Computed values

crystal & symmetry & system & theory & remark & result \\
\hline
Ti2CuB2 & Cmmm & - & TPSS & - & density of states within about 0.2 eV of the Fermi level 0.412 states/eV per atom \\
ordered Nb0.25Ta0.75 & P4_2/mmc & with the lattice vectors of NbW3 & r²SCAN+SOC & - & density of states within about 0.2 eV of the Fermi level 1.038 states/eV per atom \\
SrMgPt2Sn & I-4m2 & - & TM & - & density of states within about 0.2 eV of the Fermi level 0.450 states/eV per atom \\
Y3Ni2Au & P4/mmm & with the lattice vectors of Y3Ni2Cu & SCAN & - & density of states within about 0.2 eV of the Fermi level 0.676 states/eV per atom \\
Y3Zn2Ga & P-3m1 & +2.4% biaxial strain parallel to (0001), zero out-of-plane strain & rev-vdW-DF2 & - & density of states within about 0.2 eV of the Fermi level 0.927 states/eV per atom \\
Mo4Cr3 & I4/mmm & (100) surface, 6.0 Å film & HISS & - & density of states within about 0.2 eV of the Fermi level 0.580 states/eV per atom \\
Ge2SiC & P3m1 & - & GGA-PBEsol & - & density of states within about 0.2 eV of the Fermi level 0.204 states/eV per atom \\
UWN4 & P4/mmm & +1.5% biaxial strain parallel to (001), zero out-of-plane strain & SG4 & - & density of states within about 0.2 eV of the Fermi level 0.420 states/eV per atom; energy relative to the unstrained cell 10.85 meV/atom; mean in-plane stress, positive in tension 10.72 GPa \\
Sc3RhAl3Si2 & P-62m & - & vdW-DF2 & - & density of states within about 0.2 eV of the Fermi level 0.361 states/eV per atom \\
IrNiSb & P4/nmm & - & LDA (VWN) & - & density of states within about 0.2 eV of the Fermi level 0.175 states/eV per atom \\
HCl & Fm-3m & 1.5 GPa & SCAN & - & density of states within about 0.2 eV of the Fermi level 0.285 states/eV per atom; mean Fermi velocity 3.024 10⁵ m/s \\
Zr3Ga2 & P4/mbm & - & HSE & - & density of states within about 0.2 eV of the Fermi level 0.861 states/eV per atom \\
Hg2SeTe & Pmmn & - & HSE & doubtful & density of states within about 0.2 eV of the Fermi level 0.379 states/eV per atom \\
SnTe2 & R-3m & on the lattice of TiTe2 & rVV10 & - & density of states within about 0.2 eV of the Fermi level 0.720 states/eV per atom; mean Fermi velocity 6.873 10⁵ m/s \\
Ca2IrZnC & P4/mmm & 10 GPa & MGGAC & - & density of states within about 0.2 eV of the Fermi level 0.417 states/eV per atom \\
Y2TaNbSi2 & P-4m2 & - & SCAN & - & density of states within about 0.2 eV of the Fermi level 0.972 states/eV per atom \\
Ru2PtNi & R3m & (11-20) surface, 5.3 Å film & SOGGA & - & density of states within about 0.2 eV of the Fermi level 1.498 states/eV per atom \\
TiAg & Pmma & - & GGA-PBEsol & - & density of states within about 0.2 eV of the Fermi level 1.161 states/eV per atom; mean Fermi velocity 3.016 10⁵ m/s; spin polarisation near the Fermi level -5.66 %; largest spin moment on one atom 0.260 μB \\
Ag2AuCu5 & Amm2 & 15 GPa & GGA-PBEsol & - & density of states within about 0.2 eV of the Fermi level 0.271 states/eV per atom \\
RuI3 & P63/mcm & - & rev-vdW-DF2 & - & density of states within about 0.2 eV of the Fermi level 0.960 states/eV per atom \\
Ba2MgCd4Al3 & P-4m2 & - & GGA-PBEsol & - & density of states within about 0.2 eV of the Fermi level 0.615 states/eV per atom; shear modulus (Hill average) 21.13 GPa; Young's modulus (Hill average) 54.90 GPa; elastic constant C11 75.50 GPa; elastic constant C12 21.56 GPa; elastic constant C13 39.85 GPa \\
YRu3AlAs & P-6m2 & - & MGGAC & doubtful & density of states within about 0.2 eV of the Fermi level 0.806 states/eV per atom \\
Co3Ni & R-3m & -1.5% biaxial strain in the (0001) plane & AM05 & - & density of states within about 0.2 eV of the Fermi level 1.065 states/eV per atom; mean Fermi velocity 3.134 10⁵ m/s; spin polarisation near the Fermi level -68.26 %; largest spin moment on one atom 1.555 μB; energy relative to the unstrained cell 7.372 meV/atom; mean in-plane stress, positive in tension -8.938 GPa \\
W2MoPd & P4/mmm & - & MS2 & - & density of states within about 0.2 eV of the Fermi level 0.872 states/eV per atom; mean Fermi velocity 3.855 10⁵ m/s \\
PtCo2 & Fd-3m & ++−− spin pattern & vdW-DF2 & - & density of states within about 0.2 eV of the Fermi level 2.414 states/eV per atom; largest spin moment on one atom 1.403 μB; energy relative to the parallel start 235.2 meV per Co atom \\
HfZrTaSe6 & P3m1 & +1% biaxial strain in the (0001) plane & r²SCAN+D3(BJ) & - & density of states within about 0.2 eV of the Fermi level 0.312 states/eV per atom; energy relative to the unstrained cell 2.189 meV/atom; mean in-plane stress, positive in tension 1.448 GPa \\
(110) Ti3Ni5 surface & P4/mmm & thickness t = 6.5 Å & WC & - & density of states within about 0.2 eV of the Fermi level 0.793 states/eV per atom \\
VW2Si6 & Immm & 8 GPa & GGA-PBEsol & - & density of states within about 0.2 eV of the Fermi level 0.292 states/eV per atom \\
TiPd2 & I4/mmm & 15 GPa & AM05 & - & density of states within about 0.2 eV of the Fermi level 0.634 states/eV per atom; mean Fermi velocity 3.549 10⁵ m/s \\
Mn4RuGe & Cmmm & - & r²SCAN & - & density of states within about 0.2 eV of the Fermi level 0.726 states/eV per atom; spin polarisation near the Fermi level 19.70 %; largest spin moment on one atom 2.779 μB \\
(001) Ag2Al surface & P4/nmm & thickness t = 12.0 Å & GGA-PBEsol & - & density of states within about 0.2 eV of the Fermi level 0.431 states/eV per atom \\
(100) LaFeSi2 surface & Cmcm & thickness t = 6.2 Å & optB88-vdW & - & density of states within about 0.2 eV of the Fermi level 0.637 states/eV per atom; spin polarisation near the Fermi level -15.22 %; largest spin moment on one atom 1.987 μB \\